Computed values

Calculations on Tc2SeS3 [P-1] with r²SCAN yield a crystallographic density Dx of 5.17 g/cc, an E_hull (compound itself excluded from the hull) of 21 meV atom⁻¹ and a cohesive energy of 4.67 eV per atom.
Calculations on CrRuO4 [Cmmm] with r²SCAN yield a largest atom-resolved magnetic moment of 1.95 μ_B, a magnetization of 0.03 T and an abs(P(EF)) of 64 %.
With PBE+D3(BJ), we obtain for Al [Fm-3m] (-1% biaxial strain in the (110) plane) a computed band-gap energy of 0.00 eV. In the lab, unstrained Al (Fm-3m) shows a band gap of 0 eV (a metal, no gap).
Calculations on K3Nb3O6(BO3)2 [P31m] with r²SCAN yield a magnetization M of 0.00 Bohr magnetons per atom.
With PBEsol+DMFT at 600 K, paramagnetic, we obtain for Ba2VO4 [I4/mmm] (double counting: following, kelvin: 600) a paramagnetic DMFT band gap of 0.3 eV, a largest screened local moment along one axis from paramagnetic DMFT of 1.0 μ_B and a largest DMFT instantaneous local moment m_inst along the spin quantisation axis of 1.56 μ_B.
With PBE, we obtain for MoBe3 [R-3m] a bulk modulus K of 164 GPa.
With LDA, we obtain for BaSiN2 [Cmce] a crystallographic density Dx of 5.52 g/cc.
With r²SCAN, we obtain for Pd3Sb [Fm-3m] an E_form of -0.37 eV per atom.